crystal  symmetry  theory  remark  result
Sc5Te  No. 123  r²SCAN  the magnetic order is undecided  net magnetic moment 0.33 μB/formula unit
CrPt4  No. 87  LDA  not the ground state  magnetic moment 2.18 μB/formula unit
Cr2Pt5Al  No. 123  GGA-PBE  -  magnetic moment per formula unit 7.08 μB
CsAl3Sb2Te2  No. 131  r2SCAN+rVV10  -  total spin moment 0.00 μB per formula unit
tungsten nitride trichloride  No. 2  r2SCAN+D4  -  net moment per formula unit 0.00 μB
SrCu2GeS4  No. 121  r2SCAN+rVV10  -  total magnetic moment per formula unit 0.00 μB
KCuTe  No. 129  r²SCAN  -  magnetic moment 0.00 μB per formula unit
Fe2MnPd  No. 225  PBEsol+SOC  -  net magnetic moment 8.14 μB/formula unit